At the PBE level, BaPbZr₂O₆ (barium lead zirconium oxide) in R3 shows a total spin moment of 0.00 μB/formula unit.
According to PBEsol, InMnNO in Pmc2₁ (remark: not the ground state) has a total spin moment of 4.80 μB per formula unit.
At the r²SCAN level, CrV₂S₄ (chromium vanadium sulfide) in P-1 (remark: doubtful) shows a net moment of 0.00 μB/formula unit.
According to PBE, intermetallic CoCu in R-3m (remark: other calculations of this phase find no net moment) has a net magnetisation per formula unit of 1.59 μB.
According to r²SCAN, Ta3VOs2Ge3 in Amm2 has a total magnetic moment per formula unit of 0.00 μB.
According to HSE06, Ca₃Fe₂CuO₈ (calcium iron copper oxide) in Pmmm (remark: another spin order may be lower) has a total spin moment of 8.50 μB/formula unit.
At the r²SCAN level, Rb2Au4Cd5 in Fmmm shows a magnetic moment per formula unit of 0.00 μB.
According to r2SCAN+D3(BJ), HfVTi2O8 in Pmm2 (remark: another spin order may be lower) has a magnetic moment per formula unit of 1.00 μB.
According to PBEsol, MnFeCd in Pnma (remark: another spin order may be lower) has a total magnetic moment of 5.55 μB per formula unit.
According to r²SCAN, Y₂HfTa₂Ge₄ (yttrium hafnium tantalum germanide) in P2₁/c has a net magnetic moment of 0.00 μB per formula unit.
According to r2SCAN+rVV10, CdGe₂O₅ in P-1 has a net magnetisation per formula unit of 0.00 μB.
At the r²SCAN level, SrCu2Sn2Bi4 in P21/m shows a total magnetic moment of 0.00 μB/formula unit.